When In2CrN3 (C2/m) is calculated with PBEsol, the total spin moment per formula unit is 0.00 μB.